Computed values

Crystal, Space group, System, expt., Functional, Remark, Result
monoclinic zirconium dioxide, -, carbon–hydrogen defect pair (C_O–H_i), -, PBE0, -, binding energy (positive if they attract) (C_O(+2) + H_i(+1) → C_O–H_i(+3)) 1.14 eV; binding energy (positive if they attract) (C_O(0) + H_i(+1) → C_O–H_i(+1)) 1.64 eV; binding energy (positive if they attract) (C_O(-2) + H_i(+1) → C_O–H_i(-1)) 1.62 eV; binding energy (positive if they attract) (C_O(-2) + H_i(-1) → C_O–H_i(-3)) -0.28 eV
CoAuTe4, P2/m, -, -, r2SCAN+rVV10, -, volume 25.3 Å³/atom
orthorhombic W2NiIr, "Pmmm, no. 47", -, -, r²SCAN, -, colour CIELAB (L*) 82; colour CIELAB (a*) 0.00; colour CIELAB (b*) 3; colour CIELAB (C*) 3
tetragonal ordered Ge0.1Si0.9, "I-4, no. 82", -, -, HSE, -, calculated smallest direct gap 1.859 eV
ZnTe (zinc telluride), -, uniaxially strained by -1.2% along [001], "unstrained ZnTe (cubic, F-43m): band gap = 2.26 eV (300 K)", HSE, -, calculated smallest direct gap 2.211 eV
orthorhombic Tm(SeO3)Cl, "Pnma, no. 62", at 300 kelvin, -, r²SCAN, -, frequency below which heat is carried in 100 nm grains (50%) 48 cm-1; frequency below which heat is carried in 100 nm grains (90%) 170 cm-1
orthorhombic Sm4O4Se3, "Amm2, no. 38", -, -, r2SCAN + spin-orbit coupling, -, undoped Seebeck coefficient (900 K) -328 μV/K
SrSi(AsO4)2, C2/m, -, -, r²SCAN, -, shear modulus 58.6 GPa; Young's modulus 141 GPa; Poisson ratio 0.21; density 4.34 g/cm³; hydrostatic bulk modulus 70.3 GPa; universal anisotropy index 0.87
trigonal Zr2SnS6, "P-3m1, no. 164", -, -, rVV10, without LO-TO splitting, highest zone-center phonon frequency 336 cm-1
trigonal Pb2Zn3SnS6, "P3m1, no. 156", -, -, r²SCAN, doubtful: it relaxed to a cell whose proportions differ from the given one's by over 8%, calculated smallest direct gap 0.717 eV
rhombohedral Au4InP10, "R3m, no. 160", -, -, r2SCAN-L, -, density of states within about 0.4 eV of the Fermi level 0.279 states/eV per atom
monoclinic Ca3LaRh4Sn8, "Cm, no. 8", -, -, HSE, -, calculated band gap 0.00 eV
CaMg8Al4, I4/mmm, -, -, r²SCAN, -, states at the Fermi level 0.40 per eV per atom
rhombohedral Sc4Rh2PdCu, "R-3m, no. 166", -, -, r²SCAN, -, mean Bader basin volume (Sc) 10.6 Å³; mean Bader basin volume (Rh) 25.5 Å³; mean Bader basin volume (Pd) 23.2 Å³; mean Bader basin volume (Cu) 19.2 Å³
monoclinic Zr6CN5, "C2/m, no. 12", -, -, r²SCAN, -, states at the Fermi level per eV per atom of its element (Zr 4d) 0.43; states at the Fermi level per eV per atom of its element (C 2p) 0.085; states at the Fermi level per eV per atom of its element (N 2p) 0.097
Sn0.3333O0.6667 glass, -, "copper interstitial (Cu_i), mean of the individual site values", -, HSE, this method failed its lab check; a learned potential made the glass, effective correlation energy U (charge +2) 2.12 eV
Hf2N2S, Immm, "Si on N's site, in the growth that favours it most", -, r2SCAN with HSE06 band edges, further charges may be stable, formation energy with Fermi level in mid gap 4.28 eV
cubic PtAg3, "Pm-3m, no. 221", [001]–[110] shear strain: +2.4%, -, EAM (force field), -, energy relative to the unstrained cell 1.842 meV/atom; shear stress 1.543 GPa
orthorhombic WRhIr2, "Amm2, no. 38", -, -, r²SCAN, -, absorption of a small sphere in water (400 to 700 nm) 5.9 μm²/μm³; absorption of a small sphere in water (700 to 1350 nm) 3.3 μm²/μm³
rhombohedral La2ZnRuO6, "R-3, no. 148", -, -, r²SCAN, -, elastic constant (C11) 274 GPa; elastic constant (C12) 151 GPa; elastic constant (C13) 118 GPa; elastic constant (C33) 244 GPa; elastic constant (C44) 53.0 GPa; elastic constant (C14) 3.9 GPa
orthorhombic Ti3Al5, "Pmmm, no. 47", -, -, r²SCAN, -, calculated band gap 0.00 eV
rhombohedral H6O2ICl, "R3m, no. 160", under biaxial strain of -1% in the (0001) plane, -, rVV10, -, volume 13.8 Å³/atom
F-43m InAs(110) on top of Fm-3m PbSe(110), -, -, -, r2SCAN+rVV10 with HSE06 band edges, -, valence offset (film less substrate) -0.0904 eV; conduction offset (film less substrate) -0.110 eV
monoclinic Ni4PtSe8, "C2/m, no. 12", -, -, r²SCAN, -, mean Bader charge (Ni) 0.51 e; mean Bader charge (Pt) 0.07 e; mean Bader charge (Se) -0.26 e